Crystal & Space group & Case & Theory & Result \\
\hline
cubic AlAs(110)/orthorhombic ScAlN2(110) [wurtzite (10-10)] & - & - & r²SCAN+rVV10 & work per unit area to separate the interface into two free surfaces 1.26 J m⁻²; shortest film–substrate distance 1.88 Å; interfacial dipole energy 2.02 eV \\
Te2Se2O3 & P1 & - & r²SCAN+rVV10 & density 5.14 g/cm³; E_compound − E_competing phases 35 meV/atom; cohesion energy 3.40 eV/atom \\
ottemannite Sn2S3 & Pnma & N on S's site, site 4c at 0.02 0.25 0.39 & HSE06 & zero-phonon line for electron capture in charge state 0 1.01 eV; reorganisation energy λ for electron capture by a centre of charge 0 0.45 eV; average phonon energy for electron capture in charge state 0 34 meV; HR factor S, lower limit (e⁻ capture, charge state 0) 13.3; classical energy barrier to non-radiative electron capture by the defect in charge state 0 0.17 eV; luminescence band maximum for radiative capture of an electron by the defect with charge 0 0.56 eV \\
K3DyAs2S8 & C2/c & (010)-oriented surface, terminated by K (out of KS2) over half a plane of K, 2 S (out of KS2) and 2 As & r²SCAN+rVV10 & surface energy 0.33 J m⁻² \\